First-principles data

formula, space group, theory, result
Li5CSe2, C2/m, PBEsol, unit cell volume 510.1 Å³; number of formula units Z 4
Al-Ni compound AlNi, "Cmmm, No. 65", EAM (force field), unit cell volume (12 atoms) 195.8 Å³
Ta-Rh-Ni compound TaRh2Ni, "P4/mmm, No. 123", PBEsol, unit cell volume 54.10 Å³; number of formula units Z 1
iridium silicide Ir2Si, "P63/mmc, No. 194", r2SCAN, unit cell volume (Z = 2) 81.95 Å³; volume per atom 13.66 Å³
LiBeBO3, "P21, No. 4", r2SCAN, unit cell volume 85.32 Å³; number of atoms in the cell 12
Nb4P3N, "P-6m2, No. 187", r2SCAN+rVV10, unit cell volume 350.6 Å³; number of atoms in the cell 24
sodium lithium niobium oxide NaLiNb2O6, "R3, No. 146", MACE-MPA-0 (machine-learned potential), unit cell volume (hexagonal axes) 359.7 Å³; number of formula units Z 3; volume per atom 11.99 Å³
Au-Sn compound AuSn2, "Fm-3m, No. 225", r2SCAN, unit cell volume (Z = 4) 303.8 Å³; volume per atom 25.31 Å³
Mo-Au-Al compound MoAuAl, "I4mm, No. 107", r2SCAN, unit cell volume 94.25 Å³; number of formula units Z 2
WNiB, Cmcm, r2SCAN, unit cell volume 124.7 Å³; number of formula units Z 4
Y-Ni-Ag compound YNi3Ag2, "P6/mmm, No. 191", MACE-MPA-0 (machine-learned potential), unit cell volume (Z = 1) 98.71 Å³; volume per atom 16.45 Å³
yttrium silicide YSi3, "Cmcm, No. 63", PBEsol, unit cell volume (Z = 4) 294.3 Å³; volume per atom 18.39 Å³